We ran r2SCAN+rVV10 on F<sub>5</sub>H<sub>4</sub>N<sub>3</sub>O<sub>2</sub>S [P2<sub>1</sub>/m, monoclinic] and found that its formation enthalpy is -0.92 eV per atom. When the random-alloy phase of Ni<sub>0.5</sub>Ru<sub>0.5</sub>Al [Pm-3m, cubic] is calculated with r²SCAN, the formation enthalpy is -0.74 eV per atom. When Au<sub>2</sub>CuSr<sub>3</sub> [Pnma, orthorhombic] is calculated with r2SCAN+rVV10, the formation enthalpy is -0.54 eV per atom. When CuSnY [P4/nmm, tetragonal] is calculated with WC (remark: doubtful: it includes the strain energy of another functional's geometry), the formation enthalpy is -0.64 eV per atom. We ran r²SCAN on Co2NiCu [P4mm] and found that its formation enthalpy is 0.05 eV per atom. When Fe<sub>5</sub>NbTa<sub>6</sub> [Immm, orthorhombic] is calculated with r²SCAN, the formation enthalpy is 0.01 eV per atom. When Cd<sub>3</sub>MgSTe<sub>3</sub> [R3m, rhombohedral] is calculated with PBEsol+D3(BJ)+SOC (remark: doubtful: it includes the strain energy of another functional's geometry), the formation enthalpy is -0.43 eV per atom. When B<sub>2</sub>Ir<sub>2</sub>La [Fddd, orthorhombic] is calculated with r²SCAN, the formation enthalpy is -0.85 eV per atom. We ran HSE on SrCuPdGa2 [I-4m2] (remark: doubtful: it includes the strain energy of another functional's geometry) and found that its formation enthalpy is -0.53 eV per atom. When CsRbLi4Cl6 [C2/m] is calculated with HSE, the formation enthalpy is -1.99 eV per atom. We ran rVV10 on Sn2Ge2STe2Se [Pm] and found that its formation enthalpy is -0.28 eV per atom. When Sr2HoOsO6 [I4/m] is calculated with r²SCAN, the formation enthalpy is -2.77 eV per atom. When Ga<sub>2</sub>MgTe<sub>4</sub> [P-42m, tetragonal] is calculated with r2SCAN+rVV10, the formation enthalpy is -0.55 eV per atom. We ran r2SCAN+rVV10 on Sb<sub>2</sub>SnZn [P-4m2, tetragonal] and found that its formation enthalpy is -0.08 eV per atom. When Cu<sub>2</sub>Mg<sub>8</sub>Pd [Immm, orthorhombic] is calculated with r²SCAN, the formation enthalpy is -0.15 eV per atom. We ran r²SCAN on HfSbTi [Pnma, orthorhombic] and found that its formation enthalpy is -0.59 eV per atom. We ran PET-OMat-S (machine-learned potential) on PdV [P4/mmm, tetragonal] and found that its formation enthalpy is -0.20 eV per atom. When HfPdAgAl [P-42m] is calculated with r²SCAN, the formation enthalpy is -0.47 eV per atom. When F<sub>6</sub>InPd<sub>2</sub>Tl [Fm-3m, cubic] is calculated with MS0, the formation enthalpy is -1.37 eV per atom. We ran r2SCAN+rVV10 on BaCaGeSe<sub>4</sub> [P2<sub>1</sub>/m, monoclinic] and found that its formation enthalpy is -1.51 eV per atom. When ordered CaTe<sub>0.25</sub>Se<sub>0.75</sub> [P2/c, monoclinic] is calculated with r2SCAN+rVV10, the formation enthalpy is -2.21 eV per atom. When Cl<sub>5</sub>CuKTl<sub>2</sub> [Ibam, orthorhombic] is calculated with r2SCAN+rVV10, the formation enthalpy is -1.30 eV per atom. We ran r²SCAN on C<sub>4</sub>Nb<sub>4</sub>Sr [I4/m, tetragonal] and found that its formation enthalpy is -0.43 eV per atom. We ran r²SCAN on Li3GdAs2 [P-3m1] and found that its formation enthalpy is -1.14 eV per atom. When C<sub>4</sub>Nb<sub>4</sub>Ta [C2/m, monoclinic] is calculated with r2SCAN+rVV10, the formation enthalpy is -0.71 eV per atom. We ran r²SCAN on Ag<sub>5</sub>GaPd<sub>2</sub> [Pbam, orthorhombic] and found that its formation enthalpy is -0.17 eV per atom. We ran PET-OMAD-S (machine-learned potential) on ordered Ba<sub>0.5</sub>Sr<sub>0.5</sub>Al [Cmcm, orthorhombic] and found that its formation enthalpy is -0.20 eV per atom. When F<sub>6</sub>O<sub>3</sub>PbTc<sub>2</sub> [P-3m1, trigonal] is calculated with r²SCAN, the formation enthalpy is -2.16 eV per atom. When Al<sub>4</sub>GaInP<sub>3</sub>Sb<sub>3</sub> [Pm, monoclinic] is calculated with r²SCAN, the formation enthalpy is -0.40 eV per atom. When Cd<sub>31</sub>GeS<sub>8</sub>Se<sub>24</sub> [Cm, monoclinic] is calculated with HSEsol, the formation enthalpy is -0.70 eV per atom. We ran r2SCAN+rVV10 on Cs<sub>2</sub>MgP<sub>2</sub>Zn [Ibam, orthorhombic] and found that its formation enthalpy is -0.67 eV per atom. When Br<sub>6</sub>Cs<sub>2</sub>LiMo [Fm-3m, cubic] is calculated with r2SCAN+U+rVV10, the formation enthalpy is -1.58 eV per atom.